1. SnC$_{2}$O$_{6}$ in C222: PBE unit cell volume (18 atoms) 192.1 Å³
2. LaCdPSe in R$\bar{3}$m: r²SCAN (remark: doubtful: two programs disagree under PBEsol) unit cell volume (hexagonal axes, Z = 6) 673.7 Å³
3. ZrAlNi$_{6}$ in P4/mmm: HISS unit cell volume (8 atoms) 93.50 Å³, volume per atom 11.69 Å³
4. PdCu$_{2}$Si in Amm2: PET-OMat-S (machine-learned potential) unit cell volume 104.3 Å³, number of atoms in the cell 8
5. Cs$_{4}$ZnPbBi$_{2}$Te$_{2}$ in Pccm: HSE06 unit cell volume (20 atoms) 960.0 Å³, volume per atom 48.00 Å³
6. Hg$_{3}$ScOF$_{7}$ in P3m1: r²SCAN+D4 unit cell volume 179.0 Å³, number of atoms in the cell 12, volume per atom 14.92 Å³
7. Co$_{2}$GaGe$_{2}$ in P$\bar{3}$m1: SevenNet-l3i5 (machine-learned potential) unit cell volume 69.65 Å³, number of formula units Z 1
8. Al3HfRh8 in P3m1: r²SCAN unit cell volume 183.3 Å³, number of atoms in the cell 12